Calculated properties

Within PET-OMAD-S (machine-learned potential), ordered Mg0.75Zn0.25O [P4/nmm] is found to have an average lattice thermal conductivity at 300 K of 14.79 W/m-K, a κL perpendicular to c at 300 K of 15.92 W/m-K, a c-axis κ_lat at 300 K of 12.52 W/m-K and a κl,avg (300 K, no isotope scattering) of 15.30 W/m-K.
Within r2SCAN+rVV10, C9H14N2O2S2 [P-1] is found to have an elastic stiffness constant C45 of 0.6 GPa, an elastic stiffness constant C46 of 0.5 GPa and an elastic stiffness constant C56 of -0.5 GPa.
Within HSE06 with spin–orbit coupling, HgCdSeS [R3m] is found to have a 300 K conductivity-to-relaxation-time ratio (undoped) of 1.1e-05 ×10¹⁸ per Ω m s, a 600 K conductivity-to-relaxation-time ratio (undoped) of 0.0099 ×10¹⁸ per Ω m s and a 900 K conductivity-to-relaxation-time ratio (undoped) of 0.13 ×10¹⁸ per Ω m s.
Sr7Au5 [C2/m] was studied in r2SCAN+rVV10, where its heat of formation equals -0.63 eV/atom.